Simulation summary

tetragonal TaNbMo [No. 139] by r²SCAN -> unit-cell volume (Z = 8) 410.7 Å³
WO2Cl2 [Cc] by rVV10 -> unit-cell volume 417.3 Å³, number of atoms in the cell 20
27R-SiC by GGA-PBEsol -> unit-cell volume (hexagonal axes, Z = 27) 557.8 Å³, volume per atom 10.33 Å³
SrPt(PO4)2 [C2/m] by r²SCAN -> unit-cell volume 305.5 Å³, number of formula units Z 2